Simulation summary

With r2SCAN+rVV10 shifted to the HSE06 gap, we obtain for Ba2GaPSi (space group P2_1/m, No. 11) a nb(589 nm) of 2.90, a RI at 589 nm (along c) of 3.06 and an index of refraction for 589 nm light polarized perpendicular to the bc-plane of 3.63.

Calculations on Cd3RuY10 (space group P6_3/mmc, No. 194) with r²SCAN yield a DOS(EF) of 0.70 per eV per atom.

With r2SCAN with HSE06 band edges, we obtain for a Mg(In) center in CuInSSe (space group Cc, No. 9) a (0/-) thermodynamic transition level above the valence band edge of 0.05 eV and a (0/-) thermodynamic transition level below the conduction band edge of 0.95 eV.

Calculations on Mg2N6ScTa3 (space group C2/m, No. 12) with r²SCAN yield a hyperbolic window width of 0.90 eV and a mean imaginary dielectric constant ε₂ due to interband transitions at wavelengths of 800 to 2500 nm of 14.

With r²SCAN, we obtain for HfN3Zr2 (space group P-3m1, No. 164) a L* value of 97, an a* of -2, a b* value of 8 and a CIELAB chroma of 8.

With PBEsol, we obtain for As2CoLaNi (space group P4/nmm, No. 129) an electronic density of states near the Fermi level (within about 0.2 eV) of 0.562 states/eV per atom.

With r²SCAN, we obtain for FeSc8Sn2 (space group Immm, No. 71) a bulk modulus K of 68 GPa.

Calculations on Nb3Mo3SnGe (space group R3) with HSE06 yield an electronic density of states near the Fermi level (within about 0.2 eV) of 0.289 states/eV per atom, a Voigt–Reuss–Hill shear modulus of 113.5 GPa, a Young's modulus (Voigt–Reuss–Hill average) of 290.7 GPa, an elastic constant C11 of 367.5 GPa, an elastic constant C12 of 141.5 GPa and an elastic constant C13 of 154.0 GPa.